DFT results

- Zr3Nb2N6 (C2/m): DFT-r2SCAN volume 12.1 Å^3/atom